DFT results

Cr4GaTe4Se4 (space group F-43m), on the lattice of Mo4GaTe4Se4; PBEsol+DMFT; electronic specific-heat coefficient γ 108.99 mJ/(mol K²)
La2Ni2SnSiAs2 (space group P4mm), +1% biaxial strain in the (001) plane, other dimensions held; PBEsol+DMFT; electronic specific-heat coefficient γ 13.624 mJ/(mol K²)
(0001)-oriented hexagonal Co surface (space group P6/mmm, #191), 10.4 Å film; PBEsol+DMFT; electronic specific-heat coefficient γ 17.00 mJ/(mol K²)
LaCo2Ge2 (space group I4/mmm); PBEsol+DMFT; electronic specific-heat coefficient γ 12.680 mJ/(mol K²)
WMo2CrN4 (space group P-6m2); PBEsol+DMFT; electronic specific-heat coefficient γ 13.152 mJ/(mol K²)
tetragonal Nb4W5 (space group I4/mmm, #139); PBEsol+DMFT; electronic specific-heat coefficient γ 12.249 mJ/(mol K²)
(10-10)-oriented hexagonal ZrPdSi surface (space group P-62m, #189), 5.7 Å film; PBEsol+DMFT; electronic specific-heat coefficient γ 4.263 mJ/(mol K²)
orthorhombic WTi3C4 (space group Amm2, #38); PBEsol+DMFT; electronic specific-heat coefficient γ 8.880 mJ/(mol K²)